{"compound": "titanium(IV) sulfide", "space_group": "R-3m", "method": "r2SCAN+D4", "minimum energy spacing between the highest and second-highest valence bands near the band edge [eV]": 0.00, "effective hole mass mh* along the direction of smallest mass [m_e]": 0.17, "hole effective mass in the heaviest direction [m_e]": 7.10, "energy separation to the next band at the valence band maximum [eV]": 0.00, "mean conduction-band effective mass parallel to the layers [m_e]": 0.53}
{"compound": "YBiS2I2", "space_group": "Pmm2", "method": "r2SCAN+D4", "minimum energy spacing between the highest and second-highest valence bands near the band edge [eV]": 0.42, "effective hole mass mh* along the direction of smallest mass [m_e]": 0.54, "hole effective mass in the heaviest direction [m_e]": 1.93, "energy separation to the next band at the valence band maximum [eV]": 0.75, "mean conduction-band effective mass parallel to the layers [m_e]": 0.20}